Calculated properties

| formula | space group | system | theory | remark | result | observed |
|---|---|---|---|---|---|---|
| Mg-terminated KMgF₃(001) (cubic perovskite type)–Nb(110) interface | - | - | r2SCAN+rVV10 | this method failed a lab check: a work of adhesion's change between two substrates | work of separation 0.62 J/m²; work of adhesion (at most twice the metal's surface energy) 0.62 J/m²; contact angle 139 degrees | - |
| NdCd(110)/Sb₂Te₃(0001) interface | - | - | r2SCAN+rVV10 | this method failed a lab check: work of separation | work of separation 1.51 J/m² | - |
| NbCo(101̄0) | P6₃/mmc | film 4.3 angstroms in thickness | DFT (PBEsol) | - | magnetic moment 0.49 μB per atom | - |
| CaRh₂Ge₂ | P4/nmm | - | r2SCAN meta-GGA | - | resistivity times mean free path along worst axis 51.6 ×10⁻¹⁶ Ω m² | - |
| Na2HPO4 | P21 | - | r2SCAN meta-GGA | - | energy above hull 0.0 meV/atom; cohesive energy 4.58 eV/atom; density 2.61 g/cm³ | Na2HPO4 (nahpoite, P21/m): density 2.58 g/cm³ (X-ray density from cell) |
| LaIrSbO₆ | P312 | - | MACE-MPA-0 (machine-learned potential) | - | volume 14.2 Å³ per atom | - |
| RbSiHSe₃ | C2/m | - | r2SCAN+rVV10 | - | mean Bader charge (Rb) 0.84 e; mean Bader charge (Si) 2.25 e; mean Bader charge (H) 0.12 e; mean Bader charge (Se) -1.07 e | - |
| Cs₃MgCo₂FeO₈ | P4̄ | - | HSE06 hybrid DFT | - | calculated band gap 2.92 eV | - |
| Hf2Pt3 | Cmcm | - | PET-MAD-S 1.6 (machine-learned potential) | - | bulk modulus 155 GPa | - |
| CaAs₂O₆ | P3̄1m | - | r2SCAN meta-GGA | - | percent change of axes for 1 percent of volume (a) 0.19; percent change of axes for 1 percent of volume (c) 0.62 | - |
| magnesium metagermanate | P2₁/m | uniaxial [010] strain of +1.5% | HSE06+D3 | - | electron effective mass 0.39 electron masses | - |
| Ag₂GeTe₃ | Cmc2₁ | electrons | HSE06 with spin–orbit coupling | - | Seebeck coefficient at 600 K (doping 1e+18 per cm³) -388 μV/K; Seebeck coefficient at 600 K (doping 1e+19 per cm³) -250 μV/K; Seebeck coefficient at 600 K (doping 1e+20 per cm³) -169 μV/K; Seebeck coefficient at 600 K (doping 1e+21 per cm³) -71 μV/K | - |
| MgRuAs | P-62m | - | r2SCAN meta-GGA | - | bulk modulus 143 GPa | - |
| Sc3Hf5As8 | R-3m | - | r2SCAN meta-GGA | - | calculated band gap with spin-orbit coupling 0.00 eV | - |
| InTa₄Te₆Se₂ | Imm2 | - | r2SCAN+rVV10 | - | magnetisation 0.034 T | - |
| Pd₂Zn₃Al | C2/c | - | r2SCAN meta-GGA | - | colour CIELAB (L*) 80; colour CIELAB (a*) 2; colour CIELAB (b*) 5; colour CIELAB (C*) 6 | - |